Computed values

InGaAl₆As₆BiSb (space group No. 8)
functional: PBEsol
unit cell volume (32 atoms): 809.8 Å³
volume per atom: 25.31 Å³

Tl₃Sc(AsO₄)₄ (space group No. 12)
functional: r²SCAN+rVV10
conventional cell volume: 649.4 Å³
number of atoms in the cell: 48

WRuN₂ (space group No. 156)
functional: PET-MAD-S 1.6 (machine-learned potential)
remark: doubtful: it relaxed to a cell whose proportions differ from the given one's by over 8%
unit-cell volume (Z = 1): 47.17 Å³

BaLaGa₂Ge₂ (space group No. 164)
functional: r2SCAN
volume of the conventional unit cell: 154.0 Å³
number of atoms in the cell: 6
volume per atom: 25.66 Å³

Bi₄SeTe₅ (space group No. 12)
functional: SevenNet-0 (machine-learned potential)
cell volume V: 725.7 Å³
number of formula units Z: 2

Ag₅Zn₃ (space group No. 38)
functional: PBEsol
volume of the unit cell: 249.5 Å³
number of atoms in the cell: 16

BeSiAs₂ (space group No. 160)
functional: PBEsol
cell volume V (hexagonal axes): 224.7 Å³
number of atoms in the cell: 12

FeCoNi2 (space group F-43m)
functional: r2SCAN
cell volume V: 176.2 Å³
number of formula units Z: 4

Si₂B₃O₄S₃ (space group No. 12)
functional: r²SCAN+rVV10
cell volume: 667.2 Å³
number of formula units Z: 4

C₂₀H₂O₁₀N₂₀Se₁₈ (space group No. 2)
functional: HSE06+D3
volume of the unit cell: 1129 Å³
number of formula units Z: 1

Ta₆Cd₃Ag (space group No. 38)
functional: PBEsol
unit cell volume: 365.0 Å³
number of formula units Z: 2

clinopyroxene calcium magnesium metasilicate
functional: r²SCAN+U
unit cell volume: 439.6 Å³
number of atoms in the cell: 40

MgMoN₂ (space group No. 194)
functional: r²SCAN+rVV10
unit cell volume: 79.60 Å³
number of atoms in the cell: 8
volume per atom: 9.950 Å³

molybdenum mononitride (MoN) (space group No. 64)
functional: r2SCAN
unit cell volume: 322.6 Å³
number of atoms in the cell: 32

AgNiCoO₄ (space group No. 11)
functional: HSEsol
unit cell volume: 315.3 Å³
number of atoms in the cell: 28
volume per atom: 11.26 Å³

NiAgTe (space group No. 129)
functional: MACE-MPA-0 (machine-learned potential)
unit cell volume: 115.7 Å³
number of atoms in the cell: 6